Computed values

formula; symmetry; system; functional; remark; result
orthorhombic MgBa₂AsP; Cmc2₁, No. 36; n-type conduction; r2SCAN + spin-orbit coupling; -; "Seebeck coefficient at 300 K (doping 1e+18 per cm³) -415 μV/K; Seebeck coefficient at 300 K (doping 1e+19 per cm³) -223 μV/K; Seebeck coefficient at 300 K (doping 1e+20 per cm³) -76 μV/K; Seebeck coefficient at 300 K (doping 1e+21 per cm³) -36 μV/K"
WSe2; P-6m2; holes; r2SCAN + spin-orbit coupling; The undoped crystal's own electrons and holes change the coefficient by 10 μV/K or more up to 10¹⁸ per cm³ at 900 K, and the second set's often at heavier doping and lower temperature too. Those values hang on the gap, and on giving electrons and holes the same relaxation time. r2SCAN usually makes a gap too narrow. HSE06 gives these bands a gap of 1.42 eV; "Seebeck coefficient at 300 K (doping 1e+18 per cm³) 482 μV/K; Seebeck coefficient at 300 K (doping 1e+19 per cm³) 290 μV/K; Seebeck coefficient at 300 K (doping 1e+20 per cm³) 146 μV/K; Seebeck coefficient at 300 K (doping 1e+21 per cm³) 39 μV/K"
orthorhombic SnAg₂Te₂Se; Cmc2₁, No. 36; hole carriers; r2SCAN + spin-orbit coupling; The undoped crystal's own electrons and holes change the coefficient by 10 μV/K or more up to 10¹⁹ per cm³ at 300 K, up to 10²⁰ at 600 K and up to 10²⁰ at 900 K, and the second set's often at heavier doping and lower temperature too. Those values, of which some even have their sign reversed, hang on the gap, and on giving electrons and holes the same relaxation time. r2SCAN usually makes a gap too narrow. HSE06 gives these bands a gap of 0.37 eV; "Seebeck coefficient at 300 K (doping 1e+18 per cm³) -3 μV/K; Seebeck coefficient at 300 K (doping 1e+19 per cm³) 283 μV/K; Seebeck coefficient at 300 K (doping 1e+20 per cm³) 162 μV/K; Seebeck coefficient at 300 K (doping 1e+21 per cm³) 44 μV/K"
tetragonal Cd₂SeS; I4̄2d, No. 122; hole carriers; r2SCAN + spin-orbit coupling; -; "Seebeck coefficient at 300 K (doping 1e+18 per cm³) 527 μV/K; Seebeck coefficient at 300 K (doping 1e+19 per cm³) 332 μV/K; Seebeck coefficient at 300 K (doping 1e+20 per cm³) 159 μV/K; Seebeck coefficient at 300 K (doping 1e+21 per cm³) 63 μV/K"
trigonal Nb₂ZnSr₃O₉; P3̄m1, No. 164; n-type conduction; r2SCAN + spin-orbit coupling; -; "Seebeck coefficient at 300 K (doping 1e+18 per cm³) -491 μV/K; Seebeck coefficient at 300 K (doping 1e+19 per cm³) -297 μV/K; Seebeck coefficient at 300 K (doping 1e+20 per cm³) -139 μV/K; Seebeck coefficient at 300 K (doping 1e+21 per cm³) -92 μV/K"
triclinic Li₄As₂O₇; P1̄, No. 2; n-type conduction; HSE06 + spin-orbit coupling; -; "Seebeck coefficient at 300 K (doping 1e+18 per cm³) -427 μV/K; Seebeck coefficient at 300 K (doping 1e+19 per cm³) -235 μV/K; Seebeck coefficient at 300 K (doping 1e+20 per cm³) -81 μV/K"
Ag2ZnSiSe4; I-4; electrons; r2SCAN + spin-orbit coupling; -; "Seebeck coefficient at 300 K (doping 1e+18 per cm³) -246 μV/K; Seebeck coefficient at 300 K (doping 1e+19 per cm³) -89 μV/K; Seebeck coefficient at 300 K (doping 1e+20 per cm³) -24 μV/K"
orthorhombic WYN₃; Ama2, No. 40; n-type conduction; HSE06 + spin-orbit coupling; -; "Seebeck coefficient at 300 K (doping 1e+18 per cm³) -540 μV/K; Seebeck coefficient at 300 K (doping 1e+19 per cm³) -343 μV/K; Seebeck coefficient at 300 K (doping 1e+20 per cm³) -155 μV/K; Seebeck coefficient at 300 K (doping 1e+21 per cm³) -25 μV/K"
triclinic RhPS₄; P1̄, No. 2; hole carriers; HSE06 + spin-orbit coupling; -; "Seebeck coefficient at 300 K (doping 1e+18 per cm³) 647 μV/K; Seebeck coefficient at 300 K (doping 1e+19 per cm³) 450 μV/K; Seebeck coefficient at 300 K (doping 1e+20 per cm³) 258 μV/K; Seebeck coefficient at 300 K (doping 1e+21 per cm³) 100 μV/K"
trigonal ZrP₂O₆F₂; P3̄m1, No. 164; hole carriers; r2SCAN + spin-orbit coupling; -; "Seebeck coefficient at 300 K (doping 1e+18 per cm³) 652 μV/K; Seebeck coefficient at 300 K (doping 1e+19 per cm³) 454 μV/K; Seebeck coefficient at 300 K (doping 1e+20 per cm³) 258 μV/K; Seebeck coefficient at 300 K (doping 1e+21 per cm³) 78 μV/K"
zircon-type DyAsO₄; -; hole carriers; HSE06 hybrid DFT; -; "Seebeck coefficient at 300 K (doping 1e+18 per cm³) 754 μV/K; Seebeck coefficient at 300 K (doping 1e+19 per cm³) 556 μV/K; Seebeck coefficient at 300 K (doping 1e+20 per cm³) 361 μV/K; Seebeck coefficient at 300 K (doping 1e+21 per cm³) 181 μV/K"
Ni2In-type SrF₂; -; n-type conduction; r2SCAN + spin-orbit coupling; -; "Seebeck coefficient at 300 K (doping 1e+18 per cm³) -413 μV/K; Seebeck coefficient at 300 K (doping 1e+19 per cm³) -221 μV/K; Seebeck coefficient at 300 K (doping 1e+20 per cm³) -73 μV/K"
monoclinic Be₂Ge₂AsP₃; C2, No. 5; n-type conduction; HSE06 + spin-orbit coupling; -; "Seebeck coefficient at 300 K (doping 1e+18 per cm³) -435 μV/K; Seebeck coefficient at 300 K (doping 1e+19 per cm³) -245 μV/K; Seebeck coefficient at 300 K (doping 1e+20 per cm³) -97 μV/K; Seebeck coefficient at 300 K (doping 1e+21 per cm³) -37 μV/K"
trigonal La₂O₂Se; P3̄m1, No. 164; hole carriers; r2SCAN + spin-orbit coupling; -; "Seebeck coefficient at 300 K (doping 1e+18 per cm³) 521 μV/K; Seebeck coefficient at 300 K (doping 1e+19 per cm³) 325 μV/K; Seebeck coefficient at 300 K (doping 1e+20 per cm³) 150 μV/K; Seebeck coefficient at 300 K (doping 1e+21 per cm³) 44 μV/K"
beta-PtO₂; -; hole carriers; r2SCAN + spin-orbit coupling; The undoped crystal's own electrons and holes change the coefficient by 10 μV/K or more up to 10¹⁸ per cm³ at 600 K and up to 10²⁰ at 900 K, and the second set's often at heavier doping and lower temperature too. Those values, of which some even have their sign reversed, hang on the gap, and on giving electrons and holes the same relaxation time. r2SCAN usually makes a gap too narrow. HSE06 gives these bands a gap of 2.04 eV; "Seebeck coefficient at 300 K (doping 1e+18 per cm³) 716 μV/K; Seebeck coefficient at 300 K (doping 1e+19 per cm³) 518 μV/K; Seebeck coefficient at 300 K (doping 1e+20 per cm³) 324 μV/K; Seebeck coefficient at 300 K (doping 1e+21 per cm³) 153 μV/K"
LiBaGe2; Pnma; holes; r2SCAN + spin-orbit coupling; The undoped crystal's own electrons and holes change the coefficient by 10 μV/K or more up to 10²¹ per cm³ at 300 K, up to 10²¹ at 600 K and up to 10²¹ at 900 K, and the second set's often at heavier doping and lower temperature too. Those values hang on the overlap, and on giving electrons and holes the same relaxation time. r2SCAN can close a real gap. HSE06 gives these bands no gap; "Seebeck coefficient at 300 K (doping 1e+18 per cm³) 1 μV/K; Seebeck coefficient at 300 K (doping 1e+19 per cm³) 1 μV/K; Seebeck coefficient at 300 K (doping 1e+20 per cm³) 1 μV/K; Seebeck coefficient at 300 K (doping 1e+21 per cm³) 0 μV/K"
orthorhombic IrNbS₄; Pmn2₁, No. 31; hole carriers; HSE06 + spin-orbit coupling; -; "Seebeck coefficient at 300 K (doping 1e+18 per cm³) 621 μV/K; Seebeck coefficient at 300 K (doping 1e+19 per cm³) 422 μV/K; Seebeck coefficient at 300 K (doping 1e+20 per cm³) 224 μV/K; Seebeck coefficient at 300 K (doping 1e+21 per cm³) 38 μV/K"
orthorhombic CdCu₂GeTe₂S₂; Fmm2, No. 42; hole carriers; r2SCAN + spin-orbit coupling; The undoped crystal's own electrons and holes change the coefficient by 10 μV/K or more up to 10¹⁸ per cm³ at 300 K, up to 10¹⁹ at 600 K and up to 10²⁰ at 900 K, and the second set's often at heavier doping and lower temperature too. Those values, of which some even have their sign reversed, hang on the gap, and on giving electrons and holes the same relaxation time. r2SCAN usually makes a gap too narrow. HSE06 gives these bands a gap of 0.72 eV; "Seebeck coefficient at 300 K (doping 1e+18 per cm³) 409 μV/K; Seebeck coefficient at 300 K (doping 1e+19 per cm³) 270 μV/K; Seebeck coefficient at 300 K (doping 1e+20 per cm³) 144 μV/K; Seebeck coefficient at 300 K (doping 1e+21 per cm³) 70 μV/K"
monoclinic SnGaF₄; C2/m, No. 12; n-type conduction; HSE06 + spin-orbit coupling; -; "Seebeck coefficient at 300 K (doping 1e+18 per cm³) -511 μV/K; Seebeck coefficient at 300 K (doping 1e+19 per cm³) -321 μV/K; Seebeck coefficient at 300 K (doping 1e+20 per cm³) -170 μV/K; Seebeck coefficient at 300 K (doping 1e+21 per cm³) -68 μV/K"
monoclinic Pt₂AgS₄; P2/m, No. 10; hole carriers; HSE06 + spin-orbit coupling; -; "Seebeck coefficient at 300 K (doping 1e+18 per cm³) 488 μV/K; Seebeck coefficient at 300 K (doping 1e+19 per cm³) 292 μV/K; Seebeck coefficient at 300 K (doping 1e+20 per cm³) 117 μV/K; Seebeck coefficient at 300 K (doping 1e+21 per cm³) 39 μV/K"
orthorhombic BaP₄Te₂; Pnma, No. 62; n-type conduction; HSE06 + spin-orbit coupling; -; "Seebeck coefficient at 300 K (doping 1e+18 per cm³) -421 μV/K; Seebeck coefficient at 300 K (doping 1e+19 per cm³) -230 μV/K; Seebeck coefficient at 300 K (doping 1e+20 per cm³) -91 μV/K; Seebeck coefficient at 300 K (doping 1e+21 per cm³) -46 μV/K"
Ge2OF5; C2/m; electrons; HSE06 + spin-orbit coupling; -; "Seebeck coefficient at 300 K (doping 1e+18 per cm³) -419 μV/K; Seebeck coefficient at 300 K (doping 1e+19 per cm³) -227 μV/K; Seebeck coefficient at 300 K (doping 1e+20 per cm³) -77 μV/K"
monoclinic InSb₂S₄F; C2/m, No. 12; hole carriers; HSE06 + spin-orbit coupling; -; "Seebeck coefficient at 300 K (doping 1e+18 per cm³) 595 μV/K; Seebeck coefficient at 300 K (doping 1e+19 per cm³) 397 μV/K; Seebeck coefficient at 300 K (doping 1e+20 per cm³) 203 μV/K; Seebeck coefficient at 300 K (doping 1e+21 per cm³) 42 μV/K"
orthorhombic Mo₃Al₂O₁₂; -; hole carriers; r2SCAN + spin-orbit coupling; -; "Seebeck coefficient at 300 K (doping 1e+18 per cm³) 674 μV/K; Seebeck coefficient at 300 K (doping 1e+19 per cm³) 476 μV/K; Seebeck coefficient at 300 K (doping 1e+20 per cm³) 283 μV/K; Seebeck coefficient at 300 K (doping 1e+21 per cm³) 111 μV/K"
orthorhombic AlZnON; Pmc2₁, No. 26; hole carriers; HSE06 + spin-orbit coupling; -; "Seebeck coefficient at 300 K (doping 1e+18 per cm³) 602 μV/K; Seebeck coefficient at 300 K (doping 1e+19 per cm³) 405 μV/K; Seebeck coefficient at 300 K (doping 1e+20 per cm³) 222 μV/K; Seebeck coefficient at 300 K (doping 1e+21 per cm³) 77 μV/K"
hexagonal Li₃As; P6₃/mmc, No. 194; hole carriers; r2SCAN + spin-orbit coupling; The undoped crystal's own electrons and holes change the coefficient by 10 μV/K or more up to 10¹⁸ per cm³ at 900 K, and the second set's often at heavier doping and lower temperature too. Those values hang on the gap, and on giving electrons and holes the same relaxation time. r2SCAN usually makes a gap too narrow. HSE06 gives these bands a gap of 1.08 eV; "Seebeck coefficient at 300 K (doping 1e+18 per cm³) 457 μV/K; Seebeck coefficient at 300 K (doping 1e+19 per cm³) 266 μV/K; Seebeck coefficient at 300 K (doping 1e+20 per cm³) 120 μV/K; Seebeck coefficient at 300 K (doping 1e+21 per cm³) 48 μV/K"
orthorhombic Ga₃YSrO₇; Cmm2, No. 35; n-type conduction; HSE06 + spin-orbit coupling; -; "Seebeck coefficient at 300 K (doping 1e+18 per cm³) -374 μV/K; Seebeck coefficient at 300 K (doping 1e+19 per cm³) -186 μV/K; Seebeck coefficient at 300 K (doping 1e+20 per cm³) -55 μV/K"
stibioclaudetite (SbAsO₃); -; hole carriers; r2SCAN + spin-orbit coupling; -; "Seebeck coefficient at 300 K (doping 1e+18 per cm³) 715 μV/K; Seebeck coefficient at 300 K (doping 1e+19 per cm³) 516 μV/K; Seebeck coefficient at 300 K (doping 1e+20 per cm³) 319 μV/K; Seebeck coefficient at 300 K (doping 1e+21 per cm³) 130 μV/K"
hexagonal ReBaH₉; P6₃/mmc, No. 194; hole carriers; HSE06 + spin-orbit coupling; -; "Seebeck coefficient at 300 K (doping 1e+18 per cm³) 449 μV/K; Seebeck coefficient at 300 K (doping 1e+19 per cm³) 256 μV/K; Seebeck coefficient at 300 K (doping 1e+20 per cm³) 101 μV/K; Seebeck coefficient at 300 K (doping 1e+21 per cm³) 53 μV/K"
tetragonal Bi₂O₂Te; I4/mmm, No. 139; hole carriers; HSE06 + spin-orbit coupling; -; "Seebeck coefficient at 300 K (doping 1e+18 per cm³) 12 μV/K; Seebeck coefficient at 300 K (doping 1e+19 per cm³) 135 μV/K; Seebeck coefficient at 300 K (doping 1e+20 per cm³) 162 μV/K; Seebeck coefficient at 300 K (doping 1e+21 per cm³) 28 μV/K"
monoclinic Mg₂CaSr₃Ba₂Si₄O₁₆; Pm, No. 6; n-type conduction; r2SCAN + spin-orbit coupling; -; "Seebeck coefficient at 300 K (doping 1e+18 per cm³) -386 μV/K; Seebeck coefficient at 300 K (doping 1e+19 per cm³) -197 μV/K; Seebeck coefficient at 300 K (doping 1e+20 per cm³) -62 μV/K"
CdZnTeSe; R3m; holes; HSE06 + spin-orbit coupling; -; "Seebeck coefficient at 300 K (doping 1e+18 per cm³) 375 μV/K; Seebeck coefficient at 300 K (doping 1e+19 per cm³) 193 μV/K; Seebeck coefficient at 300 K (doping 1e+20 per cm³) 84 μV/K; Seebeck coefficient at 300 K (doping 1e+21 per cm³) 28 μV/K"